Simulation summary

With r2SCAN+rVV10, we obtain for rhombohedral Br1 Ca1 P1 Zn1 [R$\bar{3}$m] a m$_{e}$* (∥ ab) of 0.20 m0 and a c-axis electron effective mass of 14 m0.